Calculated properties

| Crystal | Symmetry | Functional | Result |
|---|---|---|---|
| NbSn2Cl8 | C2/m, #12 | r2SCAN+rVV10 | unit cell volume 612.7 Å³; number of formula units Z 2 |
| XeF3 | P21/c | PET-MAD-S 1.6+D3(BJ) (machine-learned potential) | unit cell volume 290.2 Å³; number of formula units Z 4 |
| SnHfO4 | I41/amd, #141 | MACE-MPA-0 (machine-learned potential) | unit cell volume 321.4 Å³; number of atoms in the cell 24 |
| AlLaTe3 | P3m1, #156 | PBE+D3(BJ) | unit cell volume (Z = 1) 173.7 Å³; volume per atom 34.74 Å³ |
| BaAuIn2Ge | Fmm2 | r2SCAN | unit cell volume 519.2 Å³; number of formula units Z 4 |
| fergusonite NbLaO4 | C2/c, #15 | HSE06+D3 | unit cell volume 322.3 Å³; number of formula units Z 4 |
| CuAgF3 | P21/c, #14 | r2SCAN | unit cell volume (20 atoms) 253.2 Å³ |
| Ba2Zn(BO3)2 | R-3m | r2SCAN | unit cell volume (hexagonal axes) 412.5 Å³; number of atoms in the cell 33; volume per atom 12.50 Å³ |